Computed values

* wurtzite SiC: DFT (r2SCAN) unit-cell parameter a 3.074 Å, cell length c 5.047 Å, theoretical density 3.223 g/cc, mean nearest-neighbour distance 1.882 Å, closest interatomic contact involving silicon 1.882 Å; vs measured: a = 3.081, c = 5.039 Å (α, wurtzite), density = 3.2 g/cm³ (2H wurtzite, single crystal, X-ray density, X-ray diffraction)
* ZrBCl [P-3m1]: DFT (r2SCAN) solar absorption efficiency of a flat surface 56 %, plasmonic quality factor −ε1/ε2 at 633 nm 0.00, reflectance (633 nm) 32 %, daylight transmittance at a film thickness of 10 nm 48 %
* avogadrite (KBF4): DFT (r2SCAN) calculated electronic band gap 9.2 eV
* orthorhombic CaH3N [Pmmn, orthorhombic]: G0W0 from r2SCAN G0W0-corrected r2SCAN minimum direct band gap 5.75 eV, difference between the direct and fundamental band gaps (G0W0 from r2SCAN) 0.00 eV